First-principles data

[r2SCAN+SOC] Mg3Ir2RhSn3 (P-62m): conventional cell volume (Z = 1) = 160.9 Å³
[DFT (LDA)] NbMoS3Se (P3m1): conventional cell volume = 219.3 Å³, number of atoms in the cell = 12
[GFN1-xTB (tight binding)] orthorhombic AlB3N4 (Imm2, no. 44) (remark: doubtful: it relaxed to a cell whose proportions differ from the given one's by over 8%): unit-cell volume (Z = 2) = 184.1 Å³
[DFT-r2SCAN] hexagonal CaSiF6 (calcium fluosilicate) (P63/m, no. 176): unit cell volume = 207.7 Å³, number of atoms in the cell = 16
[r2SCAN+rVV10] trigonal Ag2NaFrPo2 (P-3m1, no. 164): unit cell volume = 197.0 Å³, number of formula units Z = 1, volume per atom = 32.83 Å³
[HSE12] tetragonal CuRu4Nb3 (I4/mmm, no. 139): volume of the unit cell (Z = 2) = 237.1 Å³
[PBE+D3(BJ)] trigonal SnZrTe4 (P3m1, no. 156): cell volume V (Z = 1) = 181.7 Å³, volume per atom = 30.28 Å³
[DFT-PBEsol] monoclinic TiMgSi2O7 (C2, no. 5): unit cell volume = 237.0 Å³, number of formula units Z = 2, volume per atom = 10.77 Å³